Simulation summary

hexagonal intermetallic YHf$_2$Zr (P$\bar{6}$m2), at p = 0.5 GPa by DFT (PBE) → electronic DOS in a window of about ±0.2 eV centered on the Fermi energy 0.904 states/eV per atom, Fermi-surface average of v$_F$ 2.698 10⁵ m/s
In7GeIrO8 (F-43m) by Boltzmann equation in r²SCAN → Tr(κ$_L$)/3 at 300 K from DFT (r2SCAN) and the Boltzmann transport equation 5.56 W/m·K
CrSCl (I41md), element: Cr by PBEsol+U+V (U and V by linear response) → maximum local magnetic moment (PBEsol+U+V) 3.06 Bohr magnetons
monoclinic Hf$_2$ZrS$_6$ (hafnium zirconium sulfide) (C2/m), -1% (001) biaxial strain by DFT-LDA → hole effective mass (harmonic mean over directions) 0.592 m_e